Q: What does PBE give for K3Fe2Cl7 (I4/mmm) (remark: another spin order may be lower)?
A: The net magnetic moment is 8.00 μB/formula unit.